Simulation summary

Q: What does DFT (PBEsol) give for O5 Sr2 W1 (C2/c)?
A: The volume of the conventional unit cell (Z = 4) is 462.9 Å³.

Q: What does r²SCAN+U+rVV10 give for Tl2CdMnCl6 (R-3)?
A: The volume of the unit cell (hexagonal axes, 30 atoms) is 772.5 Å³ and the volume per atom is 25.75 Å³.

Q: What does DFT (r2SCAN) give for In1 Nb1 Ru2 (Fm-3m)?
A: The unit cell volume is 254.9 Å³, the number of formula units Z is 4 and the volume per atom is 15.93 Å³.

Task: estimate the SOGGA result for C1 Sc2 (P-3m1).
Answer: unit cell volume 52.56 Å³ and number of atoms in the cell 3

Task: estimate the DFT (r2SCAN) result for RhNi3Al4 (Im-3m).
Answer: conventional cell volume (16 atoms) 195.4 Å³

Task: estimate the DFT (r2SCAN) result for Ga1 Li3 Ni1 (R3m).
Answer: cell volume V (hexagonal axes) 204.3 Å³ and number of atoms in the cell 15

Q: What does DFT (r2SCAN) give for In1 Na1 S2 (R-3m)?
A: The unit cell volume (hexagonal axes) is 252.4 Å³ and the number of formula units Z is 3.

Q: What does r²SCAN+rVV10 give for B1 Bi3 O9 Te1 (P63)?
A: The volume of the conventional unit cell (28 atoms) is 385.8 Å³.

Task: estimate the DFT (r2SCAN) result for CdI2-type CaI2 (P-3m1).
Answer: volume of the conventional unit cell (Z = 1) 128.2 Å³

Task: estimate the DFT (r2SCAN) result for Pt2InSb (P-6m2).
Answer: cell volume 81.56 Å³ and number of formula units Z 1

Q: What does DFT (PBEsol) give for As6 Cu2 Ge3 Pb1 (P1)?
A: The volume of the unit cell (Z = 1) is 276.3 Å³ and the volume per atom is 23.03 Å³.

Q: What does RPBE give for Hf1 Mg2 O6 Ti1 (P4/mmm)?
A: The unit cell volume is 126.7 Å³ and the number of atoms in the cell is 10.

Q: What does DFT (r2SCAN) give for Hf2 N4 Ru1 Zr1 (P-6m2)?
A: The volume of the conventional unit cell (Z = 1) is 91.21 Å³.

Q: What does MACE-MPA-0 (machine-learned potential) give for Hf1 O8 Sr6 (Fm-3m)?
A: The cell volume V (Z = 4) is 1062 Å³.

Task: estimate the PET-MAD-S 1.6 (machine-learned potential) result for As2 Sn1 Zn1 (Cm).
Answer: volume of the conventional unit cell 202.8 Å³ and number of atoms in the cell 8

Q: What does MACE-MPA-0 (machine-learned potential) give for C1 Ti1 W1 (P3m1)?
A: The unit cell volume (Z = 1) is 37.15 Å³.

Q: What does MACE-MPA-0+D3(BJ) (machine-learned potential) give for Al5 As3 In1 P3 (P1)?
A: The unit-cell volume (12 atoms) is 266.6 Å³.

Q: What does HISS give for B2 Fe3 Pd1 (Fmm2)?
A: The unit cell volume (24 atoms) is 243.4 Å³.

Q: What does DFT (r2SCAN) give for Cr2 Mo3 (P4/mmm)?
A: The unit cell volume (10 atoms) is 139.8 Å³.

Q: What does DFT (PBEsol) give for Ba1 O4 Rh1 Sr1 (I4mm)?
A: The volume of the unit cell is 197.3 Å³ and the number of atoms in the cell is 14.

Q: What does PET-OMat-S (machine-learned potential) give for Fe3 Ni1 Pd2 (Imma)?
A: The conventional cell volume (Z = 4) is 310.8 Å³.

Task: estimate the rVV10 result for Al6 As4 Ga1 N3 (R3m).
Answer: cell volume V (hexagonal axes) 746.4 Å³ and number of atoms in the cell 42

Task: estimate the SevenNet-l3i5 (machine-learned potential) result for Mg5 O7 Zn2 (I4/mmm).
Answer: cell volume (Z = 2) 274.9 Å³

Q: What does DFT (PBEsol) give for Zr3AuAl3Si2 (P-62m)?
A: The unit cell volume is 153.5 Å³ and the number of formula units Z is 1.